Computed values

Within r²SCAN, Ca2Rh2SiGeN2 in P2_1/m is found to have a ⟨d_NN⟩ for Ge of 1.791 Å.